First-principles data

1. TaRh2 [P63/mmc]: GGA-PBEsol unit cell volume 89.40 Å³, number of formula units Z 2, volume per atom 14.90 Å³
2. orthorhombic Tl3InCl4 [Pmm2]: r²SCAN+rVV10 volume of the conventional unit cell 233.7 Å³, number of atoms in the cell 8, volume per atom 29.21 Å³
3. Mg3SnSSe3 [Cm]: MACE-MPA-0 (machine-learned potential) conventional cell volume 354.3 Å³, number of formula units Z 2, volume per atom 22.14 Å³
4. trigonal hafnium silicate (HfSiO4) [P-3m1]: GGA-PBE cell volume (Z = 2) 272.8 Å³